Simulation summary

MgNi2In [P4/mmm] by WC (remark: doubtful: it includes the strain energy of another functional's geometry) -> energy relative to the Fm-3m structure 20.69 meV/atom